DFT results

1. iridium platinum germanide IrPt₂Ge₄ (space group C2/m, No. 12): r2SCAN meta-GGA bare intraband plasma frequency ħω_p 3.79 eV, lowest of the three principal unscreened plasma energies 2.30 eV, lowest-energy plasmon 19.75 eV, solar absorptivity of the opaque material 45 %, fraction of daylight transmitted by a 10-nm-thick film 24 %, bandwidth of hyperbolic dispersion 0.00 eV
2. MoO2 (space group R3m): r2SCAN+U+rVV10 in-plane (ab) electron effective mass 0.39 mₑ
3. manganese cobalt phosphide Mn₃CoP₂ (space group Pmc2₁, No. 26): r2SCAN meta-GGA (remark: metallic, and in good metals electrons carry most of the heat) K/μ 1.57, longitudinal sound velocity v_L 6.78 km s⁻¹, v_t 3.98 km s⁻¹, Debye-averaged speed of sound 4.41 km s⁻¹, Debye temperature θ_D 577 K, minimum lattice thermal conductivity 1.6 W/(m K)
4. LaY3Au4 (space group R-3m): r2SCAN meta-GGA absorption cross section per unit volume of a small sphere in water from 400 to 700 nm 31 μm²/μm³, absorption cross section per unit volume of a small sphere in water from 700 to 1350 nm 6.8 μm²/μm³
5. MnCo2GaN (space group P4/mmm): r2SCAN meta-GGA net spin moment 1.03 μB/atom
6. YCsP₂Se₅S₂ (space group C2, No. 5): r2SCAN+rVV10 nearest-neighbour P–S distance 2.02 angstrom, nearest-neighbour P–Se distance 2.18 angstrom, nearest-neighbour Y–S distance 2.75 angstrom, nearest-neighbour Cs–Se distance 3.74 angstrom
7. SrCaCoF7 (space group Pnma): r2SCAN+U n(Co 3d) per atom summed over filled states 6.6, occupied Co 3d band center relative to the valence band maximum -4.15 eV, n(F 2p) per atom summed over filled states 5.7, occupied F 2p band center relative to the valence band maximum -1.75 eV
8. Zr-Rh compound Zr₂Rh (space group I4/mcm, No. 140): r2SCAN meta-GGA Δa/a (%) per 1% ΔV/V 0.22, percent change in lattice parameter c per 1% change in volume 0.55
9. TbCN₂F (space group Cmcm, No. 63): HSE06 hybrid DFT mass per unit volume 6.06 g/cm³, ΔE vs. competing phases 30 meV/atom
10. EuOHBr (space group C2/m, No. 12): r2SCAN meta-GGA electric field gradient V_zz at Eu 13.2 ×10²¹ V/m², asymmetry parameter η of the Eu EFG tensor 0.56, size of the Eu NMR quadrupolar coupling C_Q 288 MHz, highest nuclear quadrupole resonance frequency of europium 82.0 MHz, electric field gradient V_zz at O 12.7 ×10²¹ V/m², asymmetry parameter η of the O EFG tensor 0.04
11. calcium molybdenum nitride CaMoN₃ (space group C2/m, No. 12): HSE06 + SOC Seebeck coefficient S (undoped, DOS scattering, 900 K) 147 μV K⁻¹
12. Zr-Pd-Zn compound ZrPd₂Zn₃ (space group P6/mmm, No. 191): r2SCAN meta-GGA average volume per atom 15.9 A^3/atom